First-principles data

| crystal | symmetry | theory | electron band mass [m_0] |
|---|---|---|---|
| ordered Hg$_{0.25}$Cd$_{0.75}$Se | P-43m | r²SCAN+rVV10 | 0.07 |
| NpO$_{8}$Pu$_{3}$Rb$_{4}$ | R-3m | DFT (r2SCAN) | 14.00 |
| PbS$_{4}$Zn$_{3}$ | P-43m | TM | 0.36 |
| SrGeO4H2 | I-42d | DFT (r2SCAN) | 0.44 |